Computed values

Formula	Symmetry	System	Theory	Remark	Result
Ta2Nb2TiC5	C2/m	-	DFT-r2SCAN	-	atomic volume 11.0 Å³ per atom
ZnAl10O16	R3m	Al on the Zn site (Al_Zn)	r²SCAN with HSE06 band edges	-	transition level ε(+/0) measured from the VBM 6.33 eV; transition level ε(+/0) measured down from the CBM 0.08 eV
Rh5IrIn6	P2/m	-	DFT-r2SCAN	-	In 5p orbital occupancy per atom 2.0; centre of gravity of the occupied In 5p states with respect to the Fermi energy -4.29 eV
GaAs(110) grown on tetragonal GeO2(110)	-	-	r²SCAN+rVV10	-	interfacial work of separation 0.64 J/m²; shortest film–substrate distance 1.93 Å; interfacial dipole -1.56 eV
HgSnS	Cmcm	-	r²SCAN + SOC	The undoped crystal's own electrons and holes change the coefficient by 10 μV/K or more up to 10²⁰ per cm³ at 300 K, up to 10²⁰ at 600 K and up to 10²⁰ at 900 K, and the second set's often at heavier doping and lower temperature too. Those values, of which some even have their sign reversed, hang on the overlap, and on giving electrons and holes the same relaxation time. r2SCAN can close a real gap. HSE06 gives these bands no gap	c-axis Seebeck coefficient αc (undoped, T = 300 K) 5 μV/K; c-axis Seebeck coefficient αc (undoped, T = 600 K) 20 μV/K; c-axis Seebeck coefficient αc (undoped, T = 900 K) 36 μV/K
TiS2 (titanium disulphide)	P63/mmc	-	r²SCAN+rVV10	-	Ti 3d orbital occupancy per atom 2.6; S 3p orbital occupancy per atom 4.5; DOS-weighted average of E − E_VBM over occupied S 3p states -2.99 eV
InGa2AsSb2	P3m1	-1.5% (10-10) biaxial strain	DFT-r2SCAN	-	lowest zone-centre optic mode frequency (negative when imaginary) 34.56 cm⁻¹
Ga3P2As	I-4m2	-3% (001) biaxial strain	GFN1-xTB (tight binding)	-	lowest zone-centre optic mode frequency (negative when imaginary) 66.65 cm⁻¹
K3Cr2VTe6	C2/m	-	r²SCAN+rVV10	-	Fermi-level DOS including spin-orbit effects 0.30 per eV per atom
Sr3CoRhO6	C2/c	-	r²SCAN+U	-	first-neighbor distance r(Rh–O) 1.99 Å; first-neighbor distance r(Co–O) 2.07 Å; first-neighbor distance r(Sr–O) 2.46 Å
Ta2O5	Cmcm	-	DFT-r2SCAN	-	frequency of the highest polar LO mode 931 cm⁻¹
Zr5Mo	C2/m	-	DFT-r2SCAN	-	B0 98 GPa
PdPtS4	C2/m	-	r²SCAN+rVV10	-	C46 -6.4 GPa
La2O2Te (lanthanum oxytelluride)	I4/mmm	-	GW (G₀W₀@r²SCAN)	-	calculated energy band gap 3.35 eV
BaP10	Cmc21	Si on P's site, site 4a at 0 0.41 0.22	r²SCAN with HSE06 band edges	further charges may be stable	number of unpaired spins in charge state +1 0.00; number of unpaired spins in charge state 0 1; number of unpaired spins in charge state -1 0.00
Sc3AgZn8	P3m1	-	DFT (LDA)	-	calculated energy band gap 0.00 eV
ZrPd5Au6	Cmmm	-	DFT-r2SCAN	-	Fermi-level DOS including spin-orbit effects 0.41 per eV per atom
Sr2Zn2Ge	C2/m	-	DFT-r2SCAN	-	strontium 4d density of states at the Fermi energy per eV per strontium atom 0.52; zinc 3d density of states at the Fermi energy per eV per zinc atom 0.004; germanium 4s density of states at the Fermi energy per eV per germanium atom 0.009; germanium 4p density of states at the Fermi energy per eV per germanium atom 0.16
BaLaAuSe3	P21/m	-	r²SCAN+rVV10 shifted to the HSE06 gap	-	long-wavelength refractive index 2.63; optical dielectric constant 6.91; 589 nm refractive index 2.98; long-wavelength birefringence 0.112; birefringence (λ = 589 nm) 0.156; photon energy at which the direct absorption coefficient reaches 1 μm⁻¹ 1.54 eV
Ti2Fe2IrRhAl2	P-4m2	neutral Ir vacancy, 32-atom cell, from the pure elements	DFT-HSE06	doubtful: it includes the strain energy of another functional's geometry	defect formation energy 5.76 eV
SrMo0.25Fe0.75O3	P4/mmm	random alloy	r²SCAN+U	-	E_form -2.44 eV/atom
La2Pt4Al3Ge	P-4m2	-	DFT-r2SCAN	-	C11 184 GPa; C12 70.3 GPa; C13 121 GPa; C33 166 GPa; C44 46.6 GPa; C66 2.1 GPa
RhPdZnAl	P4mm	at 12 GPa	HISS	-	lowest zone-centre optic mode frequency (negative when imaginary) 143.5 cm⁻¹
BeZn2Te3	P3m1	at a pressure of 0.5 GPa	DFT-r2SCAN	-	lowest zone-centre optic mode frequency (negative when imaginary) 41.44 cm⁻¹
Hf2CuAl3	R-3m	-	DFT-r2SCAN	-	bulk resistivity times mean free path along the axis where the product is largest 15.3 ×10⁻¹⁶ Ω m²; transport spin polarization -11 %
Nb2Ni9Al	P4/mmm	-	DFT-r2SCAN	-	modulus of elasticity in shear 90.7 GPa; Young's modulus 239 GPa; Poisson's ratio σ 0.32; density 8.76 g/cm3; modulus of hydrostatic compression 219 GPa; elastic anisotropy index Aᵁ 0.50
Ca2Br3F	Pn-3m	-	DFT-HSE06	doubtful: it includes the strain energy of another functional's geometry	mixing energy relative to CaF2 and CaBr2 in the Fm-3m structure 230.7 meV atom⁻¹
InO glass (atomic ratio In:O = 40:60)	-	In-site Gd (Gd_In)	DFT-HSE06	this method missed its lab check; a learned potential made the glass	trap level σ over sites (vertical transition +1 → 0, energies from Ev) 0.48 eV
SrCuScTe2S	Cmcm	conduction electrons	r²SCAN + SOC	The undoped crystal's own electrons and holes change the coefficient by 10 μV/K or more up to 10¹⁸ per cm³ at 600 K and up to 10¹⁹ at 900 K, and the second set's often at heavier doping and lower temperature too. Those values hang on the gap, and on giving electrons and holes the same relaxation time. r2SCAN usually makes a gap too narrow. HSE06 gives these bands a gap of 0.90 eV	Seebeck coefficient at 900 K and a carrier concentration of 1e+18 cm⁻³ -42 μV/K; Seebeck coefficient at 900 K and a carrier concentration of 1e+19 cm⁻³ -290 μV/K; Seebeck coefficient at 900 K and a carrier concentration of 1e+20 cm⁻³ -199 μV/K; Seebeck coefficient at 900 K and a carrier concentration of 1e+21 cm⁻³ -78 μV/K
CoSn2(101) grown on AgScSe2(10-10)	-	-	r²SCAN+rVV10	-	shortest film–substrate distance 2.40 Å; interfacial dipole -0.43 eV
FeRh4Cu	P4/mmm	-	DFT-r2SCAN	-	B0 231 GPa
CuNbS3	Pnma	N on S's site, site 4c at 0.28 0.25 0.4, in the growth that favours it most	r²SCAN with HSE06 band edges	further charges may be stable	defect formation energy at mid-gap 2.37 eV